Simulation summary

According to r2SCAN+rVV10, Ba3Si2P4 (No. 15) has an elastic constant (C46) of 2.7 GPa.

At the r2SCAN meta-GGA level, intermetallic Ti3Mn2Pd (No. 123) shows a field gradient Vzz (Mn) of 2.06 ×10²¹ V/m², a field gradient's asymmetry (Mn) of 0.00, a quadrupole coupling size (Mn) of 16.4 MHz, a highest NQR line (Mn) of 4.93 MHz, a field gradient Vzz (Pd) of -8.07 ×10²¹ V/m² and a field gradient's asymmetry (Pd) of 0.00.

According to r2SCAN meta-GGA, Ta2Ru5Ge (Pbam) has a states at the Fermi level of 0.53 per eV per atom.

According to r2SCAN+rVV10, La6Ge2BiSe3 (C2/m) has a permittivity at 633 nm (ε1) of 6.7 and a permittivity at 633 nm (ε2) of 7.4.

According to r2SCAN-L, Fe6CoGe (iron cobalt germanide) (No. 166) has a density of states within about 0.4 eV of the Fermi level of 0.647 states/eV per atom, a spin polarisation near the Fermi level of -34.58 % and a largest spin moment on one atom of 2.674 μB.

According to r2SCAN meta-GGA, intermetallic RhIrPt (No. 107) has a plasma frequency of 8.02 eV, a rms Fermi velocity of 5.20 ×10⁵ m/s, a resistivity times mean free path of 4.24 ×10⁻¹⁶ Ω m², a lowest plasma frequency of 7.47 eV, a highest plasma frequency of 8.28 eV and a resistivity times mean free path along best axis of 3.91 ×10⁻¹⁶ Ω m².

At the r2SCAN+rVV10 level, IrSb3S6 (P21/m) shows a mean phonon frequency (Ir) of 146 cm-1, a mean phonon frequency (Sb) of 108 cm-1 and a mean phonon frequency (S) of 249 cm-1.

At the the study of a defect (r2SCAN, against HSE06's band edges, with one trapped carrier's self-interaction removed) level, a lithium-on-beryllium substitution in ordered BeTe0.6Se0.4 (No. 5) shows a defect's formation energy in mid-gap, under the growth that favours it of 0.10 eV.

According to DFT (PBEsol), intermetallic Ru3NiAl4 (No. 65) (uniaxial [001] strain of +0.8%) has a density of states within about 0.2 eV of the Fermi level of 0.531 states/eV per atom, an energy relative to the unstrained cell of 0.572 meV/atom and a uniaxial stress, positive in tension of 1.852 GPa.

According to r2SCAN meta-GGA, CuSiAsSe (R3m) has a formation energy of -0.23 eV per atom.

At the r2SCANh level, Ag2MgGeSe4 (No. 7) shows a calculated band gap of 1.77 eV.

At the r2SCAN meta-GGA level, Sc3CuS (scandium copper sulfide) (No. 63) shows a mean Bader basin volume (Sc) of 13.7 Å³, a mean Bader basin volume (Cu) of 31.3 Å³ and a mean Bader basin volume (S) of 24.9 Å³.